We ran DFT-r2SCAN on Ca2YSbO6 (Pc) and found that its highest linear electro-optical (Pockels) coefficient is 3.53 pm/V, its maximum electro-optic figure of merit n³r is 25.3 pm/V and its maximum n³r/ε with ε along the applied field is 0.89 pm/V. We ran r²SCAN and r²SCAN+rVV10 on CuZn2GaTe4 (I-42m) and found that its highest linear electro-optical (Pockels) coefficient is 5.08 pm/V, its maximum electro-optic figure of merit n³r is 147 pm/V and its maximum n³r/ε with ε along the applied field is 12.7 pm/V. When CaHfGe2O7 (C2, monoclinic) is calculated with DFT-r2SCAN, the highest linear electro-optical (Pockels) coefficient is 6.83 pm/V, the maximum electro-optic figure of merit n³r is 41.8 pm/V and the maximum n³r/ε with ε along the applied field is 1.96 pm/V. When ε-InSe (P-6m2) is calculated with r²SCAN and r²SCAN+rVV10, the highest linear electro-optical (Pockels) coefficient is 3.17 pm/V, the maximum electro-optic figure of merit n³r is 63.0 pm/V and the maximum n³r/ε with ε along the applied field is 5.88 pm/V. When CsXeF7 (P213, cubic) is calculated with DFT-r2SCAN, the highest linear electro-optical (Pockels) coefficient is 1.50 pm/V, the maximum electro-optic figure of merit n³r is 5.69 pm/V, the maximum n³r/ε with ε along the applied field is 0.87 pm/V and the index of refraction (n) is 1.56.